crystal  symmetry  functional  result
CsTiI<sub>2</sub>Cl  Cmcm, orthorhombic  r²SCAN+U+rVV10 shifted to the HSE06 gap  long-wavelength limit of the optical refractive index n<sub>∞</sub> 1.92; clamped-ion dielectric permittivity ε(∞) 3.70; refractive index n (λ = 589 nm) 1.98; optical anisotropy Δn in the long-wavelength limit 0.057; refractive-index anisotropy at 589 nm 0.072; direct absorption edge (α = 1 μm⁻¹) 3.60 eV
VMoNi2  P4/mmm  r2SCAN meta-GGA  ħω_p (intraband, unscreened) 5.46 eV; lowest of the three principal unscreened plasma energies 5.02 eV; lowest plasmon frequency 15.74 eV; plasmonic quality factor −ε<sub>1</sub>/ε<sub>2</sub> at 633 nm 0.13; solar absorptivity of the opaque material 34 %; T<sub>lum</sub> (film thickness 10 nm) 15 %